Calculated properties

| Formula | Space group | Case | Method | Mean nearest-neighbor separation [Å] | d_min(Sn–first shell) [Å] | Longest Sn bond length in the first coordination shell [Å] |
|---|---|---|---|---|---|---|
| Ag2HgSnS3Se | Cm | uniaxially strained by +2% along [010], zero transverse strain | r2SCAN | 2.501 | 2.432 | 2.559 |